Computed values

* IrFeF6 [R-3]: r2SCAN meta-GGA unit-cell volume (hexagonal axes) 296.4 Å³, number of atoms in the cell 24
* Ga3AgSr [Fmm2]: r2SCAN+D4 unit-cell volume (Z = 4) 420.4 Å³
* Ba8Sb4H2O [I4/mmm]: r2SCAN meta-GGA unit-cell volume 1033 Å³, number of formula units Z 2
* Rb2BeCo2Se4 [P42/nnm]: r2SCAN meta-GGA unit-cell volume (Z = 2) 453.8 Å³, volume per atom 25.21 Å³
* B1 CaSe: PBE+D3(BJ) unit-cell volume (8 atoms) 203.1 Å³
* CdHgBe5S7 [R3m]: r2SCAN meta-GGA unit-cell volume (hexagonal axes) 722.8 Å³, number of atoms in the cell 42
* HfZrO4 [P-4m2]: DFT (PBEsol) unit-cell volume 66.12 Å³, number of atoms in the cell 6, volume per atom 11.02 Å³
* Fe7Ca2O11 [C2/m]: r2SCAN+U unit-cell volume (40 atoms) 426.8 Å³
* ceria (CeO2) [Fm-3m]: SevenNet-l3i5+D3(BJ) (machine-learned potential) unit-cell volume (12 atoms) 160.3 Å³, volume per atom 13.36 Å³
* Sr5Si3 [I4/mcm]: r2SCAN meta-GGA unit-cell volume 1034 Å³, number of atoms in the cell 32
* Pt5PdNi4 [Pmmm]: r2SCAN meta-GGA unit-cell volume 135.7 Å³, number of atoms in the cell 10
* InBAl2Sb4 [Pmm2]: SevenNet-0 (machine-learned potential) unit-cell volume 223.2 Å³, number of atoms in the cell 8
* CoMnTiHf [F-43m]: r2SCAN meta-GGA unit-cell volume 228.3 Å³, number of formula units Z 4, volume per atom 14.27 Å³
* ThSrLi2Se4 [P2/m]: r2SCAN+rVV10 unit-cell volume (8 atoms) 203.1 Å³, volume per atom 25.39 Å³
* BiAgCs2Br6 [I4/mmm]: DFT (PBE) unit-cell volume 758.2 Å³, number of atoms in the cell 20, volume per atom 37.91 Å³
* half-Heusler CoZrAs: DFT (PBEsol) unit-cell volume 192.0 Å³, number of formula units Z 4